| Compound | Space group | Case | Method | Remark | Result |
|---|---|---|---|---|---|
| ZnAl6SnN8 | P-42m | - | r2SCAN meta-GGA | - | lowest optical phonon at the zone centre (negative if imaginary) 153.1 cm⁻¹; mean lattice thermal conductivity at 300 K 61.05 W/(m K); lattice thermal conductivity across the c axis at 300 K 64.79 W/(m K); lattice thermal conductivity along the c axis at 300 K 53.56 W/(m K); mean lattice thermal conductivity at 300 K with a single isotope of each element 66.15 W/(m K) |
| beta-cobalt(II) pyroarsenate | C2/m | external pressure of 10 GPa | HSE06 hybrid DFT | - | lowest optical phonon at the zone centre (negative if imaginary) -345.6 cm⁻¹ |
| MgYAuGa | F-43m | +1% [110] uniaxial strain | MACE-MPA-0 (machine-learned potential) | - | lowest optical phonon at the zone centre (negative if imaginary) 75.64 cm⁻¹ |
| Ag2P2O7 | C2/m | - | GGA-PBEsol | doubtful: two programs disagree under PBEsol | lowest optical phonon at the zone centre (negative if imaginary) 52.35 cm⁻¹ |
| LaRu2SiAs | I4mm | biaxial ε∥ = -0.5%, (001) plane | HSE06 hybrid DFT | - | lowest optical phonon at the zone centre (negative if imaginary) 122.3 cm⁻¹ |
| In3Sn4 | C2/m | - | PET-OMAD-S (machine-learned potential) | - | lowest optical phonon at the zone centre (negative if imaginary) 36.26 cm⁻¹ |
| CaCdO2 | P4/mmm | - | HSE12 | - | lowest optical phonon at the zone centre (negative if imaginary) 139.4 cm⁻¹ |
| Cs3RbN6Br2 | P4 | on the lattice of Cs3RbN6I2 | r2SCAN meta-GGA | - | lowest optical phonon at the zone centre (negative if imaginary) 30.47 cm⁻¹; mean electronic relative permittivity 2.525; long-wavelength refractive index (mean over directions) 1.589; birefringence (extraordinary less ordinary index) -0.092 |
| hexagonal indium mononitride | - | - | GGA-PBEsol | - | lowest optical phonon at the zone centre (negative if imaginary) 83.57 cm⁻¹ |
| AlNb2C2 | Immm | - | r2SCAN meta-GGA | - | lowest optical phonon at the zone centre (negative if imaginary) 177.2 cm⁻¹ |
| Sc2SiS | R-3m | - | HSE06 hybrid DFT | - | lowest optical phonon at the zone centre (negative if imaginary) 190.0 cm⁻¹ |
| Ra2LaOsO6 | Fm-3m | - | r2SCAN meta-GGA | not the ground state | lowest optical phonon at the zone centre (negative if imaginary) 57.43 cm⁻¹ |
| BaAgSn | Imm2 | - | PET-OMat-S (machine-learned potential) | - | lowest optical phonon at the zone centre (negative if imaginary) 47.22 cm⁻¹ |
| full-Heusler VFe2Al | - | biaxial ε∥ = -0.5%, (001) plane | DFT-LDA | - | lowest optical phonon at the zone centre (negative if imaginary) 243.3 cm⁻¹ |
| Ta3Mo2Co | P4/mmm | - | GGA-PBEsol | - | lowest optical phonon at the zone centre (negative if imaginary) 65.18 cm⁻¹ |
| Pt2SiGe2 | Cm | - | PET-OMat-S (machine-learned potential) | - | lowest optical phonon at the zone centre (negative if imaginary) 36.49 cm⁻¹ |
| Ti2PdIn | P4/mmm | - | GGA-PBEsol | - | lowest optical phonon at the zone centre (negative if imaginary) 88.02 cm⁻¹ |
| Mn2InGe | I4mm | - | r2SCAN meta-GGA | - | lowest optical phonon at the zone centre (negative if imaginary) 78.96 cm⁻¹ |
| GeSi5 | I-4m2 | - | r2SCAN meta-GGA | - | lowest optical phonon at the zone centre (negative if imaginary) 121.5 cm⁻¹; mean lattice thermal conductivity at 300 K 67.74 W/(m K); lattice thermal conductivity across the c axis at 300 K 73.08 W/(m K); mean lattice thermal conductivity at 300 K with a single isotope of each element 75.54 W/(m K) |
| MgGeN2 | P3m1 | - | GGA-PBEsol | - | lowest optical phonon at the zone centre (negative if imaginary) 157.4 cm⁻¹ |
| Ga3Al2P2Sb3 | R3m | +1% biaxial strain in the (0001) plane | GGA-PBEsol | - | lowest optical phonon at the zone centre (negative if imaginary) 34.93 cm⁻¹ |
| AuGa7 | Fm-3m | - | PET-OMat-S (machine-learned potential) | - | lowest optical phonon at the zone centre (negative if imaginary) -33.65 cm⁻¹ |
| Ta10AgAu | C2/m | - | MACE-MPA-0 (machine-learned potential) | - | lowest optical phonon at the zone centre (negative if imaginary) -42.02 cm⁻¹ |
| B4P3Bi | I-42m | - | GGA-PBEsol | - | lowest optical phonon at the zone centre (negative if imaginary) 179.2 cm⁻¹ |